r2SCAN gives HgAg2SiSe3S (#8) a mean atomic volume of 24.8 Å³ per atom.
r2SCAN+rVV10 predicts that C2Br2F4 (P21/c) has an effective mass of holes at 6° to the c-axis of 2.9 m_e, a hole effective mass at 6 degrees from the direction perpendicular to the bc plane of 4.8 m_e and a hole eff. mass (b direction) of 5.9 m_e.